Calculated properties

Cd2 Pb3 S2 Te3 (Cm) (on the lattice of Pb3Zn2S2Te3) was studied in HSE06 hybrid DFT, where its calculated direct band gap equals 0.770 eV. Within r²SCAN shifted to the HSE06 gap, Gd3OsO7 (Amm2) is found to have a static index of refraction (electronic only) of 2.24, a high-frequency dielectric constant ε∞ of 5.03, a 589 nm refractive index of 2.38, a long-wavelength birefringence of 0.120, a birefringence at 589 nm of 0.246 and a photon energy at which the direct absorption coefficient reaches 1 μm⁻¹ of 2.63 eV. ordered AgAl0.5Ga0.5O2 (R-3m) was studied in r2SCAN meta-GGA, where its ΔEf equals -1.80 eV atom⁻¹. Within r²SCAN+rVV10, F14 Sb2 Xe1 (P-1) is found to have a hole effective mass along a direction 12° from [011] of 27 m₀ and a hole effective mass along a direction 18° from [01−1] of 39 m₀.